- hexagonal Br3Ce3O6Ta (space group P63/m): r2SCAN+U formation enthalpy -3.23 eV per atom
- MoNi3 (space group Pmmm): PBEsol formation enthalpy -0.03 eV per atom
- rhombohedral FeMg2O6Pt (space group R3): HSE06 formation enthalpy -1.63 eV per atom
- monoclinic AgCd2GaS2Se2 (space group Cm): r2SCAN+rVV10 formation enthalpy -0.59 eV per atom
- monoclinic BaCaGeO4 (space group P21/m): r2SCAN formation enthalpy -2.70 eV per atom
- tetragonal CuIr2Pt (space group P4/mmm): r2SCAN formation enthalpy 0.17 eV per atom
- C10H6Br2CuI4N2 (space group P-1): rVV10 formation enthalpy -0.09 eV per atom
- rhombohedral F6NaPd (space group R-3): r2SCAN formation enthalpy -1.71 eV per atom
- CaSn4Se6 (space group Cmm2): MS-PBEl (remark: doubtful: it includes the strain energy of another functional's geometry) formation enthalpy -0.56 eV per atom
- Li2CdCl4 (space group P4122): r2SCAN formation enthalpy -1.78 eV per atom
- tetragonal EuGe3Rh (space group I4mm): r2SCAN formation enthalpy -0.67 eV per atom
- cubic Al2RuTi (space group F-43m): vdW-DF3-opt2 (remark: doubtful: it includes the strain energy of another functional's geometry) formation enthalpy -0.54 eV per atom
- tetragonal NbNi (space group P4/mmm): RPA@PBEsol (remark: doubtful: it includes the strain energy of another functional's geometry) formation enthalpy -0.14 eV per atom; vs measured: NbNi (phase not stated): formation enthalpy -45.2 kJ/mol, or -0.234 eV/atom
- PuSnOSe2 (space group P4/nmm): r2SCAN+rVV10 formation enthalpy -1.79 eV per atom
- tetragonal RuSc2Zn2 (space group I4/mmm): r2SCAN+SOC formation enthalpy -0.47 eV per atom
- Ti8C2N (space group C2/m): r2SCAN formation enthalpy -0.72 eV per atom
- rhombohedral AlPtSr2 (space group R3m): optB88-vdW formation enthalpy -0.72 eV per atom
- orthorhombic Ba4Bi8In (space group Pmm2): r2SCAN+rVV10 formation enthalpy -0.70 eV per atom
- rhombohedral AlHf2N (space group R-3m): RPA@PBEsol (remark: doubtful: it includes the strain energy of another functional's geometry) formation enthalpy -1.00 eV per atom
- monoclinic BiCoY4 (space group C2/c): r2SCAN formation enthalpy -0.38 eV per atom
- orthorhombic Fe2Se2Tl (space group Cmcm): r2SCAN formation enthalpy -0.37 eV per atom
- rhombohedral ordered In0.4Al0.6As0.4Sb0.6 (space group R3m): SevenNet-0 (machine-learned potential) formation enthalpy -0.22 eV per atom
- rhombohedral Ag2O6SbTa (space group R3): r2SCAN+rVV10 formation enthalpy -1.67 eV per atom
- orthorhombic BaIn2La2S7 (space group Pbam): r2SCANh formation enthalpy -1.88 eV per atom
- cubic ordered Hf0.5Ti0.5Pd3 (space group Fm-3m): r2SCAN formation enthalpy -0.75 eV per atom
- monoclinic Na2O7P2Pt2S (space group Cm): HSE06 (remark: doubtful: it includes the strain energy of another functional's geometry) formation enthalpy -1.59 eV per atom
- monoclinic Cu2MgTe3 (space group P21/m): r2SCAN+rVV10 formation enthalpy -0.28 eV per atom
- monoclinic AlAuS2 (space group C2/c): r2SCAN formation enthalpy -0.82 eV per atom
- monoclinic AgCl3Co (space group C2/c): r2SCAN+U+rVV10 formation enthalpy -0.83 eV per atom
- orthorhombic ordered Hg0.4Cd0.6S0.6Se0.4 (space group Imm2): PBEsol formation enthalpy -0.42 eV per atom
- tetragonal BaCoGa6 (space group P4/mmm): PBEsol formation enthalpy -0.35 eV per atom
- tetragonal GePb3Se4 (space group P4/mmm): r2SCAN+SOC formation enthalpy -0.42 eV per atom